First-principles data

Formula  Space group  Theory  Surface energy γ [J/m^2]
Fe₄B(112)  P4̄2₁c  r²SCAN  2.20